Calculations on CaSb2O4 (space group C2/m, #12) with r2SCAN+rVV10 yield a total magnetic moment of 0.00 μB/formula unit.
Calculations on MnIr2S4 (space group Fd-3m) with DFT (r2SCAN) yield a magnetic moment of 0.00 μB per formula unit.
With r2SCAN+rVV10, we obtain for SrNdAlO4 (strontium neodymium aluminum oxide) (space group I4mm, #107) (remark: 4f moments left out) a magnetic moment of 0.00 μB/formula unit.
With DFT (r2SCAN), we obtain for Zr2Ga3 intermetallic (space group Fdd2, #43) a magnetic moment of 0.00 μB/formula unit.
With r2SCAN+U, we obtain for FeVO3(OH) (space group Pmn21) a total magnetic moment per formula unit of 0.00 μB.
With DFT-PBE, we obtain for zinc-blende CrSb (space group F-43m) (remark: another spin order may be lower) a magnetic moment of 3.0 μB/formula unit.
With DFT (r2SCAN), we obtain for Co2Ni3 (space group C2/m) a magnetic moment of 5.82 μB per formula unit.
With DFT (r2SCAN), we obtain for Sc6Co5Pt intermetallic (space group Cmmm, #65) a magnetic moment of 1.69 μB per formula unit.
With PBEsol+SOC, we obtain for VTl2F4 (vanadium thallium fluoride) (space group I4/mmm, #139) (remark: other calculations of this phase find no net moment) a magnetic moment of 2.89 μB per formula unit.
Calculations on orthorhombic PtSi (space group Pnma) with DFT (r2SCAN) yield a total magnetic moment of 0.00 μB/formula unit.
Calculations on Sr2CdSiF2 (space group P6_3/mmc, #194) with DFT (r2SCAN) yield a magnetic moment of 0.00 μB/formula unit.
Calculations on Ni2CoO4 (nickel cobalt oxide) (space group Cmmm, #65) with DFT (r2SCAN) yield a total magnetic moment of 0.37 μB per formula unit.
Calculations on Rb2BaPuO6 (rubidium barium plutonium oxide) (space group R-3, #148) with DFT (r2SCAN) yield a magnetic moment of 0.00 μB per formula unit.
Calculations on BaTiMnBi2O (space group Pmmm) with hybrid DFT (HSE06) (remark: doubtful: the cells may be in different spin or electronic states, so their differences needn't come from the stated change; another spin order may be lower) yield a magnetic moment per formula unit of 3.05 μB.
Calculations on LiBa2InS4 (lithium barium indium sulfide) (space group Ama2, #40) with r2SCAN+rVV10 yield a net magnetic moment of 0.00 μB per formula unit.
Calculations on SrTh2ON2 (space group I4/mmm) with DFT (r2SCAN) yield a total spin moment of 0.00 μB/formula unit.
With DFT (r2SCAN), we obtain for LiGd2HI4 (space group Pmma, #51) a net moment per formula unit of 0.00 μB.
With DFT (r2SCAN), we obtain for Ti2CoH8 (titanium cobalt hydride) (space group I4/mmm, #139) a total spin moment of 0.00 μB/formula unit.
Calculations on MoO3 (molybdenum oxide) (space group Cmcm, #63) with r2SCAN+rVV10 yield a total spin moment per formula unit of 0.00 μB.
Calculations on epsilon-Fe3N with SCAN yield a total spin moment per formula unit of 6.82 μB.
Calculations on PbFCl-type CaBrF (space group P4/nmm) with DFT (r2SCAN) yield a magnetic moment of 0.00 μB per formula unit.
Calculations on NdAsSe (space group Pnma, #62) with r2SCAN+rVV10 (remark: 4f moments left out) yield a magnetic moment per formula unit of 0.00 μB.
With DFT (r2SCAN), we obtain for InCr4Se8 (indium chromium selenide) (space group F-43m, #216) a net magnetic moment of 11.00 μB per formula unit.
Calculations on Na3LiMn2Br4Cl4 (space group Pm, #6) with DFT (r2SCAN) (remark: another spin order may be lower) yield a magnetic moment per formula unit of 10.00 μB.